Calculated properties

## PaIrSn (space group F-43m)
r²SCAN results
mean Bader charge (Pa): 1.71 e
mean Bader charge (Ir): -1.75 e
mean Bader charge (Sn): 0.04 e